## YF₃ (space group P6₃/m, No. 176), Hf on the Y site
r²SCAN with HSE06 band edges results
0–0 transition energy for hole capture starting from charge state 0: 8.42 eV
relaxation energy for hole capture in charge state 0: 1.93 eV
average phonon energy for hole capture in charge state 0: 44 meV
lower bound on the HR factor for hole capture at charge 0: 44.0
classical nonradiative hole-trapping barrier (defect charge 0 before capture): 5.43 eV
peak emission energy E_em for hole capture at charge 0 (if radiative): 6.49 eV

## Zn3BeO4 (space group Pmn21), N on O's site, site 4b at 0.22 0.68 0.6
r²SCAN with HSE06 band edges results
0–0 transition energy for hole capture starting from charge state -1: 1.84 eV
relaxation energy for hole capture in charge state -1: 0.61 eV
average phonon energy for hole capture in charge state -1: 58 meV
lower bound on the HR factor for hole capture at charge -1: 10.6
classical nonradiative hole-trapping barrier (defect charge -1 before capture): 0.61 eV
peak emission energy E_em for hole capture at charge -1 (if radiative): 1.22 eV

## In₃AsSe₃ (space group Cm, No. 8), vacancy on the As sublattice
r²SCAN+rVV10 with HSE06 band edges results
remark: further charges may be stable
no-phonon line energy for electron trapping by the defect in charge state 0: 0.56 eV
d_FC (electron capture, initial charge state 0): 0.47 eV
average phonon energy ⟨ħω⟩ for electron trapping at a defect of charge 0: 15 meV
lower bound on the HR factor for electron capture at charge 0: 31.6
classical electron capture barrier for charge state 0: 0.00 eV

## Mg₈B₅N₁₀I (space group Imma, No. 74), Li on the Mg site, site 8i at 0.2 0.25 0.03
r²SCAN with HSE06 band edges results
remark: further charges may be stable
no-phonon line energy for electron trapping by the defect in charge state 0: 2.79 eV
d_FC (electron capture, initial charge state 0): 0.71 eV
average phonon energy ⟨ħω⟩ for electron trapping at a defect of charge 0: 78 meV
lower bound on the HR factor for electron capture at charge 0: 9.1
classical electron capture barrier for charge state 0: 1.52 eV
PL band maximum ħω_max for radiative capture of a CBM electron in charge state 0: 2.08 eV

## Sr₆ScAl(BO₃)₆ (space group R-3, No. 148), N on the O site, site 18f at 0.03 0.88 0.14
r²SCAN with HSE06 band edges results
no-phonon line energy for electron trapping by the defect in charge state 0: 4.04 eV
d_FC (electron capture, initial charge state 0): 1.23 eV
average phonon energy ⟨ħω⟩ for electron trapping at a defect of charge 0: 84 meV
PL band maximum ħω_max for radiative capture of a CBM electron in charge state 0: 2.80 eV
emission FWHM at 300 K for electron capture in charge state 0: 0.79 eV

## Lu₃Ga₅O₁₂ garnet, interstitial O
r²SCAN with HSE06 band edges results
0–0 transition energy for hole capture starting from charge state -2: 3.18 eV
relaxation energy for hole capture in charge state -2: 1.43 eV
average phonon energy for hole capture in charge state -2: 34 meV
lower bound on the HR factor for hole capture at charge -2: 41.9
classical nonradiative hole-trapping barrier (defect charge -2 before capture): 0.54 eV
peak emission energy E_em for hole capture at charge -2 (if radiative): 1.75 eV

## 2H-WS2 (space group P63/mmc), S on W's site
r²SCAN+rVV10 with HSE06 band edges results
0–0 transition energy for hole capture starting from charge state -1: 0.86 eV
relaxation energy for hole capture in charge state -1: 0.02 eV
peak emission energy E_em for hole capture at charge -1 (if radiative): 0.84 eV
full width at half maximum of the emission band at 300 K for hole capture at charge -1: 0.08 eV

## ZnGa2S4 (space group P-42m), S on Zn's site
r²SCAN with HSE06 band edges results
remark: further charges may be stable
0–0 transition energy for hole capture starting from charge state -2: 2.20 eV
relaxation energy for hole capture in charge state -2: 0.55 eV
average phonon energy for hole capture in charge state -2: 25 meV
classical nonradiative hole-trapping barrier (defect charge -2 before capture): 1.23 eV
peak emission energy E_em for hole capture at charge -2 (if radiative): 1.65 eV
full width at half maximum of the emission band at 300 K for hole capture at charge -2: 0.41 eV

## BaGa₂Si₂O₈ (space group C2/c, No. 15), antisite Ga on the Si sublattice, site 8f at 0.14 0.07 0.9
r²SCAN with HSE06 band edges results
no-phonon line energy for electron trapping by the defect in charge state 0: 4.03 eV
d_FC (electron capture, initial charge state 0): 1.31 eV
average phonon energy ⟨ħω⟩ for electron trapping at a defect of charge 0: 57 meV
lower bound on the HR factor for electron capture at charge 0: 23.1
classical electron capture barrier for charge state 0: 1.41 eV
PL band maximum ħω_max for radiative capture of a CBM electron in charge state 0: 2.72 eV

## ordered MgSn₀.₅Si₀.₅As₂ (space group I-4, No. 82), vacancy on the As sublattice
r²SCAN+rVV10 with HSE06 band edges results
0–0 transition energy for hole capture starting from charge state -1: 1.04 eV
relaxation energy for hole capture in charge state -1: 0.32 eV
average phonon energy for hole capture in charge state -1: 19 meV
lower bound on the HR factor for hole capture at charge -1: 16.5
classical nonradiative hole-trapping barrier (defect charge -1 before capture): 0.41 eV
peak emission energy E_em for hole capture at charge -1 (if radiative): 0.72 eV

## B-Ta₂O₅, Sn on the Ta site
DFT-HSE06 results
no-phonon line energy for electron trapping by the defect in charge state 0: 3.77 eV
d_FC (electron capture, initial charge state 0): 1.61 eV
average phonon energy ⟨ħω⟩ for electron trapping at a defect of charge 0: 51 meV
lower bound on the HR factor for electron capture at charge 0: 31.9
classical electron capture barrier for charge state 0: 0.72 eV
PL band maximum ħω_max for radiative capture of a CBM electron in charge state 0: 2.16 eV

## BaTaF₇ (space group Pa-3, No. 205), S on the F site, site 24d at 0.05 0.12 0.26
r²SCAN with HSE06 band edges results
remark: further charges may be stable
0–0 transition energy for hole capture starting from charge state -1: 4.86 eV
relaxation energy for hole capture in charge state -1: 1.58 eV
average phonon energy for hole capture in charge state -1: 37 meV
lower bound on the HR factor for hole capture at charge -1: 42.9
classical nonradiative hole-trapping barrier (defect charge -1 before capture): 1.70 eV
peak emission energy E_em for hole capture at charge -1 (if radiative): 3.28 eV

## BaSb2O6 (space group P-31m), W on Sb's site
r²SCAN with HSE06 band edges results
0–0 transition energy for hole capture starting from charge state 0: 3.65 eV
relaxation energy for hole capture in charge state 0: 0.84 eV
average phonon energy for hole capture in charge state 0: 73 meV
lower bound on the HR factor for hole capture at charge 0: 11.5
classical nonradiative hole-trapping barrier (defect charge 0 before capture): 2.36 eV
peak emission energy E_em for hole capture at charge 0 (if radiative): 2.81 eV

## Cd3BeS4 (space group P-43m), S vacancy
r²SCAN with HSE06 band edges results
0–0 transition energy for hole capture starting from charge state +1: 1.54 eV
relaxation energy for hole capture in charge state +1: 1.27 eV
average phonon energy for hole capture in charge state +1: 13 meV
lower bound on the HR factor for hole capture at charge +1: 99.6
classical nonradiative hole-trapping barrier (defect charge +1 before capture): 0.01 eV

## Mg₂P₂Se₆ (space group R-3, No. 148), As on the Se site
r²SCAN+rVV10 with HSE06 band edges results
no-phonon line energy for electron trapping by the defect in charge state 0: 1.81 eV
d_FC (electron capture, initial charge state 0): 0.40 eV
average phonon energy ⟨ħω⟩ for electron trapping at a defect of charge 0: 36 meV
lower bound on the HR factor for electron capture at charge 0: 11.0
PL band maximum ħω_max for radiative capture of a CBM electron in charge state 0: 1.41 eV

## ZnGa₄As₄S (space group R3m, No. 160), vacancy on the S sublattice
r²SCAN with HSE06 band edges results
no-phonon line energy for electron trapping by the defect in charge state +2: 1.25 eV
d_FC (electron capture, initial charge state +2): 0.62 eV
average phonon energy ⟨ħω⟩ for electron trapping at a defect of charge +2: 13 meV
lower bound on the HR factor for electron capture at charge +2: 48.8
classical electron capture barrier for charge state +2: 0.16 eV
PL band maximum ħω_max for radiative capture of a CBM electron in charge state +2: 0.64 eV